Computed values

formula, space group, functional, Fermi-level density of states [per eV per atom]
Sn2Co3Y, "P6/mmm, hexagonal", DFT-r2SCAN, 0.58